Simulation summary

We ran DFT (PBEsol) on ZrMn2Pd9 [P4/mmm] (+2.4% uniaxial strain along [100], other dimensions held) and found that its net magnetization is 0.71 μB/atom.
We ran r²SCAN+U on CoMnB₂O₅ [P-1] and found that its Weiss temperature is -42 K.
When Ti₂CoGe₂ [C2/m] is calculated with r2SCAN meta-GGA, the formation energy from the elements is -0.54 eV per atom.
We ran r2SCAN meta-GGA on TmAgHfS₄ [Imma] and found that its shortest Ag–S distance is 2.52 angstrom, its shortest Hf–S distance is 2.53 angstrom and its shortest Tm–S distance is 2.67 angstrom.
We ran r2SCAN meta-GGA on PrScGe [I4/mmm] and found that its Pr local moment (4f moments not included) is 0.26 Bohr magnetons, its Sc local moment (4f moments not included) is 0.24 Bohr magnetons and its Ge local moment (4f moments not included) is -0.06 Bohr magnetons.
We ran r²SCAN+rVV10 shifted to the HSE06 gap on Bi₂AlSe₄Br [C2/m] and found that its n(589 nm) nearly ⊥ ab is 3.46, its refractive index for 589 nm light polarised parallel to the b-axis is 3.76 and its refractive index at 589 nm for light polarized at 5° to a is 3.87.
We ran r²SCAN+D3(BJ) on TiSnS₂Se₂ [P-3m1] (P = 6 GPa) and found that its DOS within ~0.2 eV of E_F is 0.124 states/eV per atom.
We ran r2SCAN meta-GGA on a (001)-oriented surface of Y₂B₅ [P2₁/c] (top layer a half-occupied layer of Y, then B) and found that its azimuthally averaged tensile surface stress is 1.3 N/m.
When LaCdPO [R-3m] is calculated with r2SCAN meta-GGA, the energy above the convex hull is 0.0 meV atom⁻¹, the cohesive energy E_c is 4.80 eV per atom and the crystal density is 6.06 g/cm3.
We ran r2SCAN meta-GGA on half-Heusler TiPtGe [F-43m] (-1% uniaxial strain along [001]) and found that its lowest zone-center optical phonon frequency (negative if imaginary) is 197.5 1/cm.
When Nb₄SnC₂As [P-6m2] is calculated with r2SCAN meta-GGA, the lightness (L*) is 77, the redness (a*) is -3, the b* is 6 and the CIELAB chroma C* is 7.
We ran r²SCAN+U on Li₃Fe₃CrO₈ [C2/m] and found that its shortest Cr–O distance is 1.90 angstrom, its shortest Fe–O distance is 2.00 angstrom and its shortest Li–O distance is 2.13 angstrom.